Computed values

[SevenNet-l3i5 (machine-learned potential)] Fe2P-type Pd2Ge: unit-cell volume = 139.6 Å³, number of formula units Z = 3